Within r2SCAN, CoNiSi (Pnma) is found to have a S_vib(50 K) of 3.0 J/(mol K), a S_vib(100 K) of 16.2 J/(mol K), a S_vib(200 K) of 47.4 J/(mol K), a S_vib(298 K) of 72.0 J/(mol K), a S_vib(600 K) of 120.6 J/(mol K) and a S_vib(1000 K) of 158.1 J/(mol K). Within r2SCAN, MoCr2Si6 (C222) is found to have a S_vib(50 K) of 2.7 J/(mol K), a S_vib(100 K) of 23.4 J/(mol K), a S_vib(200 K) of 95.4 J/(mol K), a S_vib(298 K) of 162.9 J/(mol K), a S_vib(600 K) of 303.3 J/(mol K) and a S_vib(1000 K) of 414.9 J/(mol K). T2-MgAl2C2 was studied in r2SCAN, where its S_vib(50 K) equals 1.5 J/(mol K), its S_vib(100 K) equals 10.5 J/(mol K), its S_vib(200 K) equals 40.0 J/(mol K), its S_vib(298 K) equals 70.0 J/(mol K), its S_vib(600 K) equals 141.0 J/(mol K) and its S_vib(1000 K) equals 200.5 J/(mol K). Within r2SCAN+rVV10, Eu2PI (R-3m) is found to have a S_vib(50 K) of 30.8 J/(mol K), a S_vib(100 K) of 75.2 J/(mol K), a S_vib(200 K) of 134.8 J/(mol K), a S_vib(298 K) of 172.4 J/(mol K), a S_vib(600 K) of 240.8 J/(mol K) and a S_vib(1000 K) of 291.6 J/(mol K). Within r2SCAN, α-trizinc diphosphide (Zn3P2) is found to have a S_vib(50 K) of 25.5 J/(mol K), a S_vib(100 K) of 65.5 J/(mol K), a S_vib(200 K) of 128.5 J/(mol K), a S_vib(298 K) of 172.0 J/(mol K), a S_vib(600 K) of 255.5 J/(mol K) and a S_vib(1000 K) of 318.0 J/(mol K). As measured, it has a standard entropy of 150.6 J/(mol K) (tetragonal, 298 K). KTl4I5 (Immm) was studied in r2SCAN+rVV10, where its S_vib(50 K) equals 193 J/(mol K), its S_vib(100 K) equals 345 J/(mol K), its S_vib(200 K) equals 513 J/(mol K), its S_vib(298 K) equals 611 J/(mol K), its S_vib(600 K) equals 785 J/(mol K) and its S_vib(1000 K) equals 912 J/(mol K). Within r2SCAN, Ca2BiZnO5 (Cmc21) is found to have a S_vib(50 K) of 16.2 J/(mol K), a S_vib(100 K) of 57.6 J/(mol K), a S_vib(200 K) of 144.9 J/(mol K), a S_vib(298 K) of 216.0 J/(mol K), a S_vib(600 K) of 359.1 J/(mol K) and a S_vib(1000 K) of 470.7 J/(mol K). Within r2SCAN+U, SrLaCoO4 (Cmcm) is found to have a S_vib(50 K) of 8.4 J/(mol K), a S_vib(100 K) of 37.1 J/(mol K), a S_vib(200 K) of 100.1 J/(mol K), a S_vib(298 K) of 152.6 J/(mol K), a S_vib(600 K) of 261.8 J/(mol K) and a S_vib(1000 K) of 347.9 J/(mol K). Within r2SCAN+rVV10, Ba3NbAs3O (Pnma) is found to have a S_vib(50 K) of 50.4 J/(mol K), a S_vib(100 K) of 128.0 J/(mol K), a S_vib(200 K) of 236.8 J/(mol K), a S_vib(298 K) of 308.8 J/(mol K), a S_vib(600 K) of 442.4 J/(mol K) and a S_vib(1000 K) of 543.2 J/(mol K). SrFe2O4 (P21/m) was studied in r2SCAN+U, where its S_vib(50 K) equals 6.3 J/(mol K), its S_vib(100 K) equals 29.4 J/(mol K), its S_vib(200 K) equals 86.8 J/(mol K), its S_vib(298 K) equals 137.9 J/(mol K), its S_vib(600 K) equals 245.7 J/(mol K) and its S_vib(1000 K) equals 331.8 J/(mol K). NiP2S6 (C2) was studied in r2SCAN+rVV10, where its S_vib(50 K) equals 17.1 J/(mol K), its S_vib(100 K) equals 62.1 J/(mol K), its S_vib(200 K) equals 151.2 J/(mol K), its S_vib(298 K) equals 221.4 J/(mol K), its S_vib(600 K) equals 363.6 J/(mol K) and its S_vib(1000 K) equals 474.3 J/(mol K). NaCrF4 (P21/c) was studied in r2SCAN+U, where its S_vib(50 K) equals 9.6 J/(mol K), its S_vib(100 K) equals 36.0 J/(mol K), its S_vib(200 K) equals 91.8 J/(mol K), its S_vib(298 K) equals 137.4 J/(mol K), its S_vib(600 K) equals 231.6 J/(mol K) and its S_vib(1000 K) equals 305.4 J/(mol K). Ag2Al2SeS3 (C2) was studied in r2SCAN, where its S_vib(50 K) equals 45.6 J/(mol K), its S_vib(100 K) equals 103.2 J/(mol K), its S_vib(200 K) equals 196.0 J/(mol K), its S_vib(298 K) equals 263.2 J/(mol K), its S_vib(600 K) equals 393.6 J/(mol K) and its S_vib(1000 K) equals 493.6 J/(mol K). BaMnSnF6 (P3) was studied in r2SCAN+U, where its S_vib(50 K) equals 33.3 J/(mol K), its S_vib(100 K) equals 96.3 J/(mol K), its S_vib(200 K) equals 205.2 J/(mol K), its S_vib(298 K) equals 282.6 J/(mol K), its S_vib(600 K) equals 432.0 J/(mol K) and its S_vib(1000 K) equals 545.4 J/(mol K). Within r2SCAN+rVV10, BiInS (C2/m) is found to have a S_vib(50 K) of 27.3 J/(mol K), a S_vib(100 K) of 57.3 J/(mol K), a S_vib(200 K) of 99.9 J/(mol K), a S_vib(298 K) of 127.5 J/(mol K), a S_vib(600 K) of 178.5 J/(mol K) and a S_vib(1000 K) of 216.3 J/(mol K). CuV2O6 (copper(II) metavanadate) (P-1) was studied in r2SCAN, where its S_vib(50 K) equals 12.6 J/(mol K), its S_vib(100 K) equals 43.2 J/(mol K), its S_vib(200 K) equals 109.8 J/(mol K), its S_vib(298 K) equals 167.4 J/(mol K), its S_vib(600 K) equals 297.0 J/(mol K) and its S_vib(1000 K) equals 404.1 J/(mol K). Co2Si (dicobalt silicide) (Pnma) was studied in r2SCAN, where its S_vib(50 K) equals 2.4 J/(mol K), its S_vib(100 K) equals 14.4 J/(mol K), its S_vib(200 K) equals 44.7 J/(mol K), its S_vib(298 K) equals 69.0 J/(mol K), its S_vib(600 K) equals 117.6 J/(mol K) and its S_vib(1000 K) equals 154.8 J/(mol K). CsLaS2 (R-3m) was studied in r2SCAN+rVV10, where its S_vib(50 K) equals 25.2 J/(mol K), its S_vib(100 K) equals 63.6 J/(mol K), its S_vib(200 K) equals 120.4 J/(mol K), its S_vib(298 K) equals 157.6 J/(mol K), its S_vib(600 K) equals 225.6 J/(mol K) and its S_vib(1000 K) equals 276.0 J/(mol K). Zn2SnSe4 (I-4) was studied in r2SCAN+rVV10, where its S_vib(50 K) equals 37.8 J/(mol K), its S_vib(100 K) equals 101.5 J/(mol K), its S_vib(200 K) equals 198.8 J/(mol K), its S_vib(298 K) equals 263.2 J/(mol K), its S_vib(600 K) equals 382.2 J/(mol K) and its S_vib(1000 K) equals 471.1 J/(mol K). InSe (C2/m) was studied in r2SCAN+rVV10, where its S_vib(50 K) equals 16.0 J/(mol K), its S_vib(100 K) equals 36.8 J/(mol K), its S_vib(200 K) equals 66.0 J/(mol K), its S_vib(298 K) equals 84.8 J/(mol K), its S_vib(600 K) equals 119.0 J/(mol K) and its S_vib(1000 K) equals 144.4 J/(mol K). Experiment gives InSe (rhombohedral, R3m) a standard entropy of 81.6 J/(mol K) (298 K). Within r2SCAN, CaMg3(CO3)4 (R32) is found to have a S_vib(50 K) of 14 J/(mol K), a S_vib(100 K) of 62 J/(mol K), a S_vib(200 K) of 186 J/(mol K), a S_vib(298 K) of 294 J/(mol K), a S_vib(600 K) of 544 J/(mol K) and a S_vib(1000 K) of 766 J/(mol K). Measurements on CaMg3(CO3)4 (R32) find a standard entropy of 299.5 J/(mol K) (huntite, 298.15 K). Within r2SCAN, ZnScRhO4 (Imma) is found to have a S_vib(50 K) of 5.6 J/(mol K), a S_vib(100 K) of 26.6 J/(mol K), a S_vib(200 K) of 77.0 J/(mol K), a S_vib(298 K) of 123.9 J/(mol K), a S_vib(600 K) of 228.2 J/(mol K) and a S_vib(1000 K) of 313.6 J/(mol K). Within r2SCAN, Sr2TiO(PO4)2 (Cc) is found to have a S_vib(50 K) of 18 J/(mol K), a S_vib(100 K) of 66 J/(mol K), a S_vib(200 K) of 168 J/(mol K), a S_vib(298 K) of 253 J/(mol K), a S_vib(600 K) of 447 J/(mol K) and a S_vib(1000 K) of 612 J/(mol K). CuSc5Se8 (F-43m) was studied in r2SCAN, where its S_vib(50 K) equals 56 J/(mol K), its S_vib(100 K) equals 172 J/(mol K), its S_vib(200 K) equals 363 J/(mol K), its S_vib(298 K) equals 490 J/(mol K), its S_vib(600 K) equals 727 J/(mol K) and its S_vib(1000 K) equals 904 J/(mol K).